DFT results

When A-type Y2O3 (space group P-3m1) is calculated with DFT (r2SCAN), the strongest infrared line is 223 cm-1, the strongest infrared line's intensity is 1594 km/mol, the total infrared intensity is 4292 km/mol and the highest polar longitudinal frequency is 649 cm-1.